compound  space group  functional  result
Heusler TiPd₂Sn  -  PET-OMat-S (machine-learned potential)  unit cell volume 270.6 Å³; number of formula units Z 4
PbCl2-type CaCl₂  -  r2SCAN+rVV10  unit cell volume (Z = 4) 271.1 Å³
Ag₂GeTe₂S  Cmc2₁  vdW-DF2  unit cell volume 765.6 Å³; number of atoms in the cell 24; volume per atom 31.90 Å³
skutterudite Sn₃Ir₂Te₃  -  r2SCAN+rVV10  unit cell volume (hexagonal axes, 96 atoms) 2465 Å³; volume per atom 25.68 Å³
TaNiSi  F-43m  LAK  unit cell volume 183.8 Å³; number of atoms in the cell 12
CeMnGe  P4/nmm  DFT-r2SCAN  unit cell volume 131.4 Å³; number of formula units Z 2
Ba5AgZn4  P4/mmm  DFT-r2SCAN  unit cell volume 339.4 Å³; number of formula units Z 1
GaBP₂  P4̄m2  DFT-PBEsol  unit cell volume (Z = 1) 61.88 Å³
Au2In6Sn  P-3m1  SevenNet-0 (machine-learned potential)  unit cell volume (Z = 1) 244.2 Å³
K₂CdGe  Cmcm  DFT-HSE06  unit cell volume 552.6 Å³; number of formula units Z 4
KNi₂Hg₉  P6/mmm  MACE-MPA-0 (machine-learned potential)  unit cell volume 302.1 Å³; number of formula units Z 1
FePt₃Ni₈  P2/m  PET-OMat-S (machine-learned potential)  unit cell volume (12 atoms) 146.0 Å³
V₅W₃Pd₄  Imm2  DFT-PBEsol  unit cell volume (Z = 2) 342.2 Å³
NbP₂  C2/m  DFT-HSE06  unit cell volume 188.7 Å³; number of formula units Z 4
Au₂ZnGa₂  P3̄m1  MACE-MPA-0 (machine-learned potential)  unit cell volume (Z = 1) 93.10 Å³
Cu16Zn8TiSn7S32  Cm  r2SCANh  unit cell volume 2524 Å³; number of formula units Z 2